r²SCAN+rVV10 predicts that P-62m Pd2Si(0001) on P63/mmc NbSe2(0001) has a work of separation W_sep of 1.27 J/m2, a minimum atom–atom distance between film and substrate of 2.50 Å and an interfacial contact potential of -1.14 eV.
r²SCAN+U predicts that Sr3Fe2O5 [Immm] has a compression modulus of 108 GPa.
r²SCAN+rVV10 predicts that RbKTcCl6 [P-31c] has a ΔE_f of -1.64 eV atom⁻¹.
r2SCAN meta-GGA gives Pb2Gd2O7 [Fd-3m] a splitting between the top valence band and the next same-spin band of 0.00 eV.
r2SCAN meta-GGA gives LaNiCuSn2 [P4/nmm] a compression modulus of 94 GPa.
r2SCAN meta-GGA gives Sc16RuGa6Al9 [I4/mmm] a mass density of 4.10 g/cm³, a signed distance to the hull of all other phases (positive above) of 52 meV atom⁻¹, a cohesive energy per atom of 4.30 eV atom⁻¹ and a N(E_F) of 0.41 per eV per atom.
r²SCAN with spin–orbit coupling predicts that hole transport in Rb2TeSe2 [Cmc21] (remark: The undoped crystal's own electrons and holes change the coefficient by 10 μV/K or more up to 10¹⁹ per cm³ at 900 K, and the second set's often at heavier doping and lower temperature too. Those values hang on the gap, and on giving electrons and holes the same relaxation time. r2SCAN usually makes a gap too narrow. HSE06 gives these bands a gap of 1.41 eV) has a 300 K Seebeck coefficient when doped to 1e+18 carriers per cubic centimeter of 585 uV/K, a 300 K Seebeck coefficient when doped to 1e+19 carriers per cubic centimeter of 388 uV/K, a 300 K Seebeck coefficient when doped to 1e+20 carriers per cubic centimeter of 206 uV/K and a 300 K Seebeck coefficient when doped to 1e+21 carriers per cubic centimeter of 66 uV/K.
r²SCAN+rVV10 gives copper antimony ditelluride [Pna21] a size of the Sb NMR quadrupolar coupling C_Q of 146 MHz and a highest Sb NQR frequency of 40.2 MHz.
GW (G0W0 from PBEsol) gives C5H12N2S [P21/c] a theoretical band-gap energy of 6.44 eV.
r²SCAN+U gives NaNi(SO4)2 [C2/m] a minimum sulfur–oxygen bond distance d_min of 1.45 Å, a minimum nickel–oxygen bond distance d_min of 1.97 Å and a minimum sodium–oxygen bond distance d_min of 2.38 Å.
HSE06 hybrid DFT predicts that C18H14Cl2N2Pd [C2/c] has a theoretical band-gap energy of 3.59 eV.
r2SCAN meta-GGA gives Ta14NbV [Cmmm] a mean Bader atomic volume of tantalum of 18.2 Å3, a mean Bader atomic volume of niobium of 17.0 Å3 and a mean Bader atomic volume of vanadium of 13.2 Å3.
HSE06 hybrid DFT predicts that Si vacancy in Ca2GeSiN4 [I-4] has a (3+/4+) charge transition level above the VBM of 0.89 eV, a (3+/4+) charge transition level below the CBM of 4.12 eV, a (2+/3+) charge transition level above the VBM of 0.95 eV, a (2+/3+) charge transition level below the CBM of 4.05 eV, a (+/2+) charge transition level above the VBM of 1.92 eV and a (+/2+) charge transition level below the CBM of 3.09 eV.
r²SCAN+D3(BJ) predicts that Cu2Sb2SeSTe2 [P2/m] has an electron effective mass m* of 0.12 mₑ.
r2SCAN meta-GGA predicts that La2MnRh2 [Immm] has a logarithmic volume derivative of the magnetic moment of 0.42 and a modulus of hydrostatic compression of 82.1 GPa.
r²SCAN shifted to the HSE06 gap gives Na2ZnTiO4 [I-4] a long-wavelength refractive index of 1.76, an electronic part of the relative permittivity (ε_el) of 3.11, a refractive index at a wavelength of 589 nm of 1.80, an optical anisotropy Δn in the long-wavelength limit of 0.001, a Δn at 589 nm of 0.002 and an Abbe coefficient of 34.